DFT results

Q: What does r²SCAN+U give for Ta3W(PO4)6 (R3)?
A: The calculated smallest direct gap is 1.70 eV and the calculated band-gap energy (incl. SOC) is 1.48 eV.

Q: What does r²SCAN + SOC give for hole-type charge carriers in GaAlSe3 (Cc)?
A: The maximum PF/τ at 300 K is 14 ×10¹⁰ W/(m K² s), the maximum PF/τ at 600 K is 24 ×10¹⁰ W/(m K² s) and the maximum PF/τ at 900 K is 29 ×10¹⁰ W/(m K² s).